Computed values

r2SCAN+rVV10 predicts that KBaHgSeSF (Pmmn) has a bulk modulus of 43 GPa.
DFT-r2SCAN predicts that Sc₃Ru₂Au (P4/mmm, tetragonal) has a bulk modulus of 139 GPa.
DFT-r2SCAN predicts that Ta₃W₅ (P4/mmm, tetragonal) has a bulk modulus of 273 GPa.
DFT-r2SCAN gives GaRuSbO6 (P42nm) a bulk modulus of 231 GPa.
DFT-PBEsol predicts that Au₂In₂SnBi (Cm, monoclinic) has a bulk modulus of 63 GPa.
DFT-r2SCAN predicts that Ba₂GaAl₄Si₃ (P-4m2, tetragonal) has a bulk modulus of 60 GPa.
DFT-r2SCAN gives MoPt₂Au (P4/mmm, tetragonal) a bulk modulus of 227 GPa.